r2SCAN meta-GGA gives Sr3ZnO4 (Cmmm) a m_h* along a of 0.98 m_e, an effective mass of holes in the c direction of 0.99 m_e and a m*_h,b of 7.9 m_e. vdW-DF3-opt1 gives SiC (P42/mnm) (-3% uniaxial strain along [100], other dimensions held) an E(ε) − E(0) of 11.28 meV atom⁻¹ and a uniaxial tensile stress (negative in compression) of -10.75 GPa. r2SCAN meta-GGA predicts that Ba2Pd4Al3 (Cmce) has an average volume per atom of 20.9 Å3/atom. MACE-MPA-0 (machine-learned potential) predicts that CsSrSb2As2 (Pm) has an E_form of -0.53 eV atom⁻¹.